First-principles data

Pm-3m ZrRh3(111) on R-3c IrF3(01-12) was studied in r²SCAN+rVV10, where its shortest distance across the interface equals 2.18 angstrom and its potential step due to the interface dipole equals -2.96 eV.
Within r²SCAN+rVV10, Pm-3m FeCo(110) on R3m MoS2(0001) is found to have a shortest distance across the interface of 2.23 angstrom and a potential step due to the interface dipole of 0.18 eV.
Fm-3m Au(111) on Cmcm La3TaO7(110) was studied in r²SCAN+rVV10, where its shortest distance across the interface equals 2.22 angstrom and its potential step due to the interface dipole equals 1.42 eV.
Within r²SCAN+rVV10, Cmcm HfGe2(010) on Cmcm Sr3Sn2O7(100) is found to have a shortest distance across the interface of 1.88 angstrom and a potential step due to the interface dipole of 3.01 eV.